## NaSbO2 [C2/c]
r²SCAN shifted to the HSE06 gap results
calculated absorption onset relative to the band gap: 0.41 eV
lowest photon energy with direct absorption coefficient α_dir ≥ 10 μm⁻¹: 3.96 eV
α at 589 nm (direct transitions only): 0.00 per μm
ideal solar cell efficiency for a 0.5 μm thick absorber with direct absorption only: 8.3 %

## MnCuGa [P-62m], (10-10) surface, 8.1 Å film
GGA-PBEsol results
E_surf: 1.6 J m⁻²

## In4O8ScSr [R3m]
r²SCAN results
Sc NQCC (absolute value): 14.6 MHz
highest nuclear quadrupole resonance frequency of scandium: 3.14 MHz

## NbPS [Immm]
PET-MAD-S 1.6 (machine-learned potential) results
lowest zone-center optical phonon frequency (negative if imaginary): 147.1 1/cm